Calculated properties

[MACE-MPA-0 (machine-learned potential)] RbNaSe (F-43m): unit-cell volume = 441.4 Å³, number of formula units Z = 4
[rMS-RPBEl] TiBi (Pm-3m): unit-cell volume (Z = 1) = 43.11 Å³
[r2SCAN] SnC6Si (I-4): unit-cell volume (16 atoms) = 142.3 Å³
[MACE-MPA-0 (machine-learned potential)] HgMg4O5 (I4/mmm): unit-cell volume = 221.6 Å³, number of formula units Z = 2
[PBEsol] Pb3SiGe4 (R3m): unit-cell volume (hexagonal axes, 24 atoms) = 656.2 Å³
[PET-OMAD-S (machine-learned potential)] In6PN5 (P31m): unit-cell volume = 202.5 Å³, number of formula units Z = 1
[SevenNet-l3i5 (machine-learned potential)] WMoO6 (Cmm2): unit-cell volume = 466.2 Å³, number of formula units Z = 4
[PBEsol] DyMn2Ge2 (I4/mmm): unit-cell volume = 161.4 Å³, number of atoms in the cell = 10
[EAM (force field)] bcc Fe (Im-3m): unit-cell volume (2 atoms) = 23.55 Å³, volume per atom = 11.78 Å³
[PBEsol] LuNiP2 (P4/nmm): unit-cell volume (8 atoms) = 120.5 Å³
[PET-OMAD-S+D3(BJ) (machine-learned potential)] CdZn4Se3Te2 (R3m): unit-cell volume (hexagonal axes) = 742.2 Å³, number of formula units Z = 3
[r2SCAN] KGdHfO4 (Pnma): unit-cell volume (Z = 4) = 405.7 Å³
[vdW-DF] tetragonal PbTiO3 (P4mm) (remark: doubtful: it relaxed to a cell whose proportions differ from the given one's by over 8%): unit-cell volume (5 atoms) = 73.32 Å³
[SevenNet-l3i5 (machine-learned potential)] inverse Heusler Fe2CoGa: unit-cell volume = 186.0 Å³, number of formula units Z = 4, volume per atom = 11.62 Å³
[PBEsol] CdCoSeTe (Cm): unit-cell volume (Z = 2) = 204.2 Å³
[r2SCAN] MnNiCu5 (Cm) (remark: not the ground state): unit-cell volume (Z = 2) = 164.5 Å³, volume per atom = 11.75 Å³
[r2SCAN+U] Li4Ti3V3Sb2O16 (P1): unit-cell volume (Z = 1) = 320.6 Å³
[LDA] NbS2 (P63/mmc): unit-cell volume (Z = 4) = 209.9 Å³
[r2SCAN] KLiMgSn (F-43m): unit-cell volume = 397.0 Å³, number of formula units Z = 4
[PET-OMAD-S (machine-learned potential)] Cu4C4N4Se3S (Cm): unit-cell volume = 590.7 Å³, number of formula units Z = 2
[r2SCAN+U] La18Ni12O41 (Cm): unit-cell volume (Z = 2) = 1836 Å³
[r2SCAN+U] Na4Cu3FeO8 (P-1): unit-cell volume (32 atoms) = 349.1 Å³
[r2SCAN] CuRhSe2 (R-3m): unit-cell volume (hexagonal axes) = 253.1 Å³, number of formula units Z = 3, volume per atom = 21.09 Å³
[r2SCAN+rVV10] Na2Si3O7 (Cmc21): unit-cell volume = 650.9 Å³, number of atoms in the cell = 48